[r2SCAN with spin–orbit coupling] TiCrMnIr in F-43m: Ti orbital moment for magnetization along the a axis = -0.030 μ_B, Cr orbital moment for magnetization along the a axis = 0.022 μ_B, Mn orbital moment for magnetization along the a axis = 0.023 μ_B, Ir orbital moment for magnetization along the a axis = 0.023 μ_B
[r2SCAN with spin–orbit coupling] Br5 Cu1 K1 V1 in C2/c: Cu orbital magnetic moment (spin quantization axis along b) = 0.012 μ_B, V orbital magnetic moment (spin quantization axis along b) = -0.030 μ_B
[r2SCAN with spin–orbit coupling] Cl4 Cs2 I2 V1 in Immm: orbital moment of V for c-axis magnetisation = -0.072 μ_B, orbital moment of I for c-axis magnetisation = 0.019 μ_B, V orbital moment for magnetization along the a axis = 0.000 μ_B, I orbital moment for magnetization along the a axis = 0.010 μ_B
[r2SCAN with spin–orbit coupling] Al2 Ni3 V1 in P4/mmm: orbital moment of V for c-axis magnetisation = -0.005 μ_B, V orbital moment for magnetization along the a axis = -0.005 μ_B
[r2SCAN with spin–orbit coupling] CaCoP in P4/nmm: Co orbital moment for magnetization along the a axis = 0.002 μ_B
[r2SCAN with spin–orbit coupling] B1 Mn1 Si1 in P2_1/m: Mn orbital magnetic moment (spin quantization axis along b) = 0.004 μ_B
[r2SCAN with spin–orbit coupling] Fe2 Hf2 Zr3 in C2/m: Hf orbital magnetic moment (spin quantization axis along b) = -0.005 μ_B
[r2SCAN with spin–orbit coupling] Co3NiAl4 in P4/mmm: Ni orbital moment for magnetization along the a axis = 0.007 μ_B, orbital moment of Ni for c-axis magnetisation = 0.001 μ_B